Simulation summary

Compound  Symmetry  System  Functional  Remark  Result
HfSeTe  Cm  isolated sheet, 1-layer slab  HSE06+D3(BJ)  doubtful: this k-mesh is coarse for a metal  surface electron affinity χ 4.64 eV
Gd2MoO6  I-42m  -  DFT (r2SCAN)  -  electron band mass 2.78 m_e
Ba5Sr3  Cmmm  -  DFT (r2SCAN)  -  elastic shear modulus 6.3 GPa; modulus of elasticity in tension 15.4 GPa; Poisson's coefficient ν 0.23; ρ_calc 3.22 g/cm3; K 9.5 GPa; universal anisotropy factor A_U 2.2
Fm-3m CsF(100) on R-3c GaBO3(10-11)  -  -  r2SCAN+rVV10  -  work of separation per unit area 0.765 J/m2; shortest nearest-neighbour distance across the interface 1.85 Å; interface dipole -1.93 eV
trigonal iron thiogallate(0001)  -  -  r2SCAN+rVV10  -  surface ionization potential (IP) 4.57 eV
Sr2CaMgCl8  Cmmm  (100) plane strained biaxially by +1%  MN12-SX  -  calculated E_g 5.78 eV
NaInSnS4  I-4  substitutional F impurity at the S site (F_S), at the defect's most favorable μ limit  r2SCAN+rVV10 with HSE06 band edges  further charges may be stable  ΔE_f(q = +1) with the Fermi energy at the VBM -0.86 eV; ΔE_f(q = 0) with the Fermi energy at the VBM 1.30 eV; ΔE_f(q = -1) with the Fermi energy at the VBM 3.32 eV; ΔE_f(q = -2) with the Fermi energy at the VBM 6.62 eV; ΔE_f(q = -3) with the Fermi energy at the VBM 9.99 eV
ferroelectric rubidium dihydrogen phosphate  Fdd2  -  DFT (r2SCAN)  signs depend on the cell's orientation  second harmonic generation (SHG) coefficient d31 -0.55 pm/V; second harmonic generation (SHG) coefficient d32 0.32 pm/V; second harmonic generation (SHG) coefficient d33 -0.07 pm/V
Pd6PtGa2  Fmmm  -  DFT (r2SCAN)  -  imaginary part of the interband dielectric function at 3 eV 9.6; imaginary part of the interband dielectric function at 5 eV 5.8
Ta4CrC4  I4/m  -  DFT (r2SCAN)  -  ρ_calc 12.66 g/cm3; atomization energy per atom 7.88 eV/atom; electronic DOS g(E_F) 0.295 per eV per atom
Ti3Pt5Ag4  Cm  -  PET-OMat-S (machine-learned potential)  -  V/N 16.5 Å³/atom
RbCu2TaTe4(010)  Ama2  -  DFT (r2SCAN)  -  surface ionization potential (IP) 4.14 eV
Cs3ReO4  I-42m  -  MACE-MPA-0+D3(BJ) (machine-learned potential)  doubtful: it relaxed to a cell whose proportions differ from the given one's by over 8%  bulk elastic modulus 30 GPa
Gd3SiO5N(110)  Cmc2_1  -  DFT (r2SCAN)  -  surface ionization potential (IP) 4.36 eV
PdGeSeS2  C2/m  Ge vacancy, in the growth that favours it most  r2SCAN+rVV10 with HSE06 band edges  -  ΔE_f(q = +2) with the Fermi energy at the VBM 1.49 eV; ΔE_f(q = +1) with the Fermi energy at the VBM 2.16 eV; ΔE_f(q = 0) with the Fermi energy at the VBM 2.86 eV; ΔE_f(q = -2) with the Fermi energy at the VBM 5.10 eV; ΔE_f(q = -3) with the Fermi energy at the VBM 8.06 eV
BiSnBS4  P2_1  electron carriers  HSE06 with spin–orbit coupling  -  highest power factor normalised by the relaxation time at 300 K 17 ×10¹⁰ W/(m K² s); highest power factor normalised by the relaxation time at 600 K 33 ×10¹⁰ W/(m K² s); highest power factor normalised by the relaxation time at 900 K 40 ×10¹⁰ W/(m K² s)